Calculated properties

Task: estimate the r2SCAN+U result for MnV₄O₁₂ [C2].
Answer: energy offset ΔE to the next same-spin valence band 0.09 eV

Q: What does r2SCAN+U give for Cs₂LiCeBr₆ elpasolite?
A: The energy offset ΔE to the next same-spin valence band is 1.32 eV and the depth of the opposite-spin valence-band top below the VBM is 1.33 eV.

Task: estimate the r2SCAN meta-GGA result for Gd₃CdAlS₇ [P6₃].
Answer: energy offset ΔE to the next same-spin valence band 0.00 eV

Task: estimate the r2SCAN+U result for Y₂MnSnO₆ [R3].
Answer: energy offset ΔE to the next same-spin valence band 0.12 eV

Task: estimate the r2SCAN+rVV10 result for RbLiPuCl₅ [C2/c].
Answer: energy offset ΔE to the next same-spin valence band 0.00 eV and depth of the opposite-spin valence-band top below the VBM 2.51 eV

Task: estimate the r2SCAN+U result for YW₂MoO₈ [P2/c].
Answer: energy offset ΔE to the next same-spin valence band 0.00 eV

Q: What does r2SCAN meta-GGA give for SrCe₂Se₂F₄ [I4/mmm]?
A: The energy offset ΔE to the next same-spin valence band is 1.05 eV.

Q: What does r2SCAN meta-GGA give for Sr₂GaIrO₆ [P2₁/c]?
A: The energy offset ΔE to the next same-spin valence band is 0.00 eV.

Q: What does r2SCAN+U give for MnNbO3F [P21/m]?
A: The energy offset ΔE to the next same-spin valence band is 0.00 eV.

Task: estimate the r2SCAN+U+rVV10 result for Cs₃Mn₂Cl₇ [I4/mmm].
Answer: energy offset ΔE to the next same-spin valence band 0.00 eV

Q: What does r2SCAN meta-GGA give for Pb₂CoNpO₈ [Cmmm]?
A: The energy offset ΔE to the next same-spin valence band is 0.12 eV.

Q: What does r2SCAN meta-GGA give for K3Mg2NpS6 [C2/m]?
A: The energy offset ΔE to the next same-spin valence band is 0.12 eV.